{"compound": "tetragonal Ta2VRu", "space_group": "No. 123", "method": "DFT-PBEsol", "volume of the unit cell (Z = 1) [Å³]": 61.23}
{"compound": "trigonal CoPt", "space_group": "No. 164", "method": "EAM (force field)", "cell volume V [Å³]": 52.13, "number of atoms in the cell": 4}
{"compound": "orthorhombic SrBe4O5", "space_group": "No. 31", "method": "DFT (r2SCAN)", "cell volume V (Z = 2) [Å³]": 216.2}
{"compound": "tetragonal Li2Ge2NbB3O12", "space_group": "No. 82", "method": "DFT (r2SCAN)", "unit cell volume (40 atoms) [Å³]": 444.4}
{"compound": "rhombohedral La3Au3Bi2SbH3", "space_group": "No. 146", "method": "vdW-DF2", "volume of the conventional unit cell (hexagonal axes, 36 atoms) [Å³]": 886.7, "volume per atom [Å³]": 24.63}
{"compound": "orthorhombic BaCaCdPAs", "space_group": "No. 36", "method": "DFT (r2SCAN)", "volume of the unit cell [Å³]": 554.1, "number of atoms in the cell": 20}
{"compound": "Ba2O", "space_group": "P4/nmm", "method": "r²SCAN+SOC", "unit cell volume [Å³]": 250.5, "number of atoms in the cell": 6, "volume per atom [Å³]": 41.75}
{"compound": "orthorhombic Sn3PbSe2Te2", "space_group": "No. 42", "method": "DFT (r2SCAN)", "conventional cell volume (32 atoms) [Å³]": 1004, "volume per atom [Å³]": 31.38}
{"compound": "orthorhombic InGa2Sb3", "space_group": "No. 44", "method": "rev-vdW-DF2", "volume of the unit cell [Å³]": 386.1, "number of formula units Z": 2, "volume per atom [Å³]": 32.17}
{"compound": "triclinic In3AsSe6", "space_group": "No. 2", "method": "r²SCAN+rVV10", "volume of the unit cell (20 atoms) [Å³]": 545.6, "volume per atom [Å³]": 27.28}
{"compound": "zircon-type YbAsO4", "method": "MACE-MPA-0 (machine-learned potential)", "conventional cell volume (24 atoms) [Å³]": 341.1, "volume per atom [Å³]": 14.21}
{"compound": "orthorhombic Ba2CuO3", "space_group": "No. 71", "method": "DFT (LDA)", "cell volume [Å³]": 194.9, "number of atoms in the cell": 12, "volume per atom [Å³]": 16.24}